crystal; space group; system; method; remark; result; experiment
Ca2Al3C4; C2/m, no. 12; -; DFT-r2SCAN; -; "theoretical density 2.90 g/cm^3; energy relative to competing phases 44 meV per atom; atomisation energy per atom 5.34 eV/atom"; -
MnNi6Be3Si2; P4/nmm, no. 129; -; DFT-r2SCAN; -; "theoretical density 6.79 g/cm^3; energy relative to competing phases 26 meV per atom; atomisation energy per atom 4.80 eV/atom; electronic density of states at the Fermi level N(EF) 0.42 per eV per atom"; -
Tl2Si2O7; C2/m, no. 12; -; DFT-r2SCAN; no self-trapped carrier was found; self-trapping energy EST for electrons 0.00 eV; -
Co4Cu3Ag3Al4; P-1, no. 2; -; DFT-r2SCAN; -; V/N 13 Å³/atom; -
RbHgPdBr5; C2/c, no. 15; -; r2SCAN+rVV10; -; "n(Rb 4p) per atom summed over filled states 6.0; Rb 4p-band center vs. VBM (occupied states) -9.76 eV; n(Hg 5d) per atom summed over filled states 10; Hg 5d-band center vs. VBM (occupied states) -6.07 eV; n(Pd 4d) per atom summed over filled states 8.9; Pd 4d-band center vs. VBM (occupied states) -1.78 eV"; -
L12 CrPt3; Pm-3m; -1.5% biaxial strain in the (001) plane; DFT (LDA); -; "density of electronic states g(E) within roughly 0.2 eV on either side of the Fermi level 1.128 states/eV per atom; spin polarization ratio near the Fermi energy 59.10 %; maximum spin magnetic moment on a single atom 2.625 Bohr magnetons; strain energy 8.223 meV per atom; average of the two in-plane principal stresses (tension taken as positive) -6.712 GPa"; unstrained CrPt3 (Pm-3m): ordered moment 2.22 μB (for Cr, 300 K, ordered alloy)
Ba2HfTiO6; Fm-3m, no. 225; -; DFT-r2SCAN; -; V/N 14 Å³/atom; -
W2CrIr9; P4/mmm; -; DFT-r2SCAN; metallic, and in good metals electrons carry most of the heat; "ratio of bulk to shear moduli (K/G) 1.51; P-wave velocity VP 5.57 km s⁻¹; vt 3.30 km s⁻¹; mean sound velocity vm 3.65 km s⁻¹; Debye temperature (ΘD) 448 K; minimum lattice thermal conductivity κ_min 1.1 W/mK"; -
Cs2GeS3; C2/m, no. 12; -; r2SCAN+rVV10 shifted to the HSE06 gap; -; "static refractive index n(0) 1.96; ε_inf 3.82; n at 589 nm 2.02; double refraction at long wavelengths 0.114; optical anisotropy Δn (589 nm) 0.135; Abbe number Vd 21"; -
Ca4MgS5(011) surface; Immm, no. 71; a half-occupied layer of Mg termination above S, from the bulk band edges; DFT-HSE06; -; surface EA 2.2 eV; -
RbIn2TiBr6; P-1, no. 2; -; r2SCAN+U+rVV10; -; Ti magnetic moment 0.88 Bohr magnetons; -
GdYbCd2; Fm-3m; -; DFT-r2SCAN; -; "optical dielectric constant (real part, 633 nm) -0.34; imaginary permittivity ε″ at 633 nm 15"; -
La6P2Se3S; C2/m; -; r2SCAN+rVV10; -; "reflectance dip wavelength 650 nm; minimum reflectance of the dip 7 %"; -
NaPbIn2Br6; R3; -; DFT-HSE06; -; computed VBM–CBM gap 0.5 eV; -
Ag2HgGeSe4; I-42m, no. 121; -; DFT-r2SCAN; -; formation energy from the elements -0.2 eV/atom; -
LiThF5; I41/a, no. 88; -; DFT-r2SCAN; -; "elastic stiffness constant C11 119 GPa; elastic stiffness constant C12 63.8 GPa; elastic stiffness constant C13 64.3 GPa; elastic stiffness constant C33 119 GPa; elastic stiffness constant C44 50.1 GPa; elastic stiffness constant C66 53.8 GPa"; -